Simulation summary

r2SCAN with HSE06 band edges predicts that a Li substitutional on Ca (Li_Ca) in CaO₂₁P₆Ta₂ (space group C2/m) (remark: further charges may be stable) has a free-to-bound emission linewidth at room temperature (electron capture in charge state 0) of 0.92 eV.

DD-RSH-CAM predicts that a vanadium substitutional on Hf in ferroelectric orthorhombic HfO₂ has a free-to-bound emission linewidth at room temperature (electron capture in charge state 0) of 0.81 eV.

r2SCAN with HSE06 band edges gives a Zn antisite on the Y site (Zn_Y) in O₄Y₂Zn (space group C2/m) (4i Wyckoff site with reduced coordinates (0.11, 0, 0.45)) a free-to-bound emission linewidth at room temperature (electron capture in charge state 0) of 0.70 eV.

r2SCAN with HSE06 band edges predicts that a N substitutional on O (N_O) in Al₃Ca₃NbO₁₄Si₂ (space group P321) (on the 6g position, fractional coordinates 0.09, 0.23, 0.76) has a free-to-bound emission linewidth at room temperature (electron capture in charge state 0) of 0.82 eV.

r2SCAN with HSE06 band edges gives N on O's site in Y4Ti3GeO14 (space group R-3m) (site 18h at 0.14 0.86 0.69) a free-to-bound emission linewidth at room temperature (electron capture in charge state 0) of 0.70 eV.

r2SCAN with HSE06 band edges predicts that interstitial N in GaAl3N4 (space group Pm) has a free-to-bound emission linewidth at room temperature (electron capture in charge state 0) of 0.70 eV.

r2SCAN with HSE06 band edges gives O vacancy in Sr2ZnWO6 (space group P21/c) (site 4e at 0.31 0.24 0.03) (remark: The perfect crystal gains by a distortion that a defect or a carrier set off in another calculation, so it is probably unstable at 0 K, and these numbers are for the undistorted form) an emission bandwidth at room temperature for hole capture by a center of charge 0 of 0.72 eV.

r2SCAN+rVV10 with HSE06 band edges gives a P substitutional on Se (P_Se) in Na₃Se₄Si (space group P2₁/c) (on the 4e position, fractional coordinates 0.48, 0.15, 0.22) an emission bandwidth at room temperature for hole capture by a center of charge -1 of 0.41 eV.

HSE06 gives a W substitutional on Si (W_Si) in β-CSi a free-to-bound emission linewidth at room temperature (electron capture in charge state +2) of 0.45 eV.

r2SCAN+rVV10 with HSE06 band edges gives a Zr vacancy (V_Zr) in Hf₃S₈Zr (space group R-3m) a free-to-bound emission linewidth at room temperature (electron capture in charge state -1) of 0.34 eV.

r2SCAN with HSE06 band edges gives an Ir vacancy (V_Ir) in IrPS (space group P2₁3) (remark: further charges may be stable) an emission bandwidth at room temperature for hole capture by a center of charge -1 of 0.23 eV.

r2SCAN+rVV10 with HSE06 band edges predicts that Se vacancy in Sr2GeSe4 (space group Ama2) (site 8c at 0.06 0.28 0.14) (remark: further charges may be stable) has a free-to-bound emission linewidth at room temperature (electron capture in charge state +1) of 0.49 eV.

r2SCAN+rVV10 with HSE06 band edges gives interstitial H (Hᵢ) in rock-salt CaSe (space group Fm-3m) a free-to-bound emission linewidth at room temperature (electron capture in charge state 0) of 0.49 eV.

r2SCAN with HSE06 band edges predicts that Sn vacancy in Ga4SnS7 (space group Pc) (remark: further charges may be stable) has a free-to-bound emission linewidth at room temperature (electron capture in charge state -1) of 0.41 eV.

r2SCAN with HSE06 band edges gives an O substitutional on As (O_As) in AsCd₂P₃Si₂ (space group C2) (remark: further charges may be stable) an emission bandwidth at room temperature for hole capture by a center of charge -1 of 0.50 eV.

r2SCAN with HSE06 band edges predicts that a Sb antisite on the Al site (Sb_Al) in Al₂O₇Sb₂Sr (space group R32) (remark: further charges may be stable) has a free-to-bound emission linewidth at room temperature (electron capture in charge state +1) of 0.68 eV.

r2SCAN with HSE06 band edges predicts that an Al self-interstitial (Alᵢ) in CaFe2O4-type Al₂MgO₄ (remark: further charges may be stable) has an emission bandwidth at room temperature for hole capture by a center of charge +2 of 0.93 eV.

r2SCAN with HSE06 band edges gives a Ge substitutional on As (Ge_As) in AsAuO₄ (space group C2/c) (remark: further charges may be stable) a free-to-bound emission linewidth at room temperature (electron capture in charge state 0) of 0.50 eV.

r2SCAN+rVV10 with HSE06 band edges gives a Cl substitutional on O (Cl_O) in O₉Te₄ (space group R-3) (Wyck. 18f, x/a = 0.03, y/b = 0.18, z/c = 0.9) an emission bandwidth at room temperature for hole capture by a center of charge -1 of 0.60 eV.

r2SCAN+rVV10 with HSE06 band edges gives As on Se's site in CsSnSe3 (space group P-1) (site 2i at 0.19 0.62 0.61) an emission bandwidth at room temperature for hole capture by a center of charge -1 of 0.33 eV.

r2SCAN with HSE06 band edges predicts that a Co substitutional on Zn (Co_Zn) in O₃SeZn (space group Pnma) has an emission bandwidth at room temperature for hole capture by a center of charge -1 of 0.51 eV.

r2SCAN with HSE06 band edges gives interstitial Mo (Moᵢ) in wurtzite AlN (remark: further charges may be stable) a free-to-bound emission linewidth at room temperature (electron capture in charge state +2) of 0.57 eV.

r2SCAN with HSE06 band edges gives a N substitutional on O (N_O) in orthorhombic Bi₂CaO₉Ta₂ (Wyckoff site 8b, x = 0.09, y = 0.45, z = 0.15) a free-to-bound emission linewidth at room temperature (electron capture in charge state 0) of 0.66 eV.

r2SCAN with HSE06 band edges predicts that a S self-interstitial (Sᵢ) in Al₄CaS₇ (space group Pmn2₁) (remark: further charges may be stable) has an emission bandwidth at room temperature for hole capture by a center of charge -2 of 0.45 eV.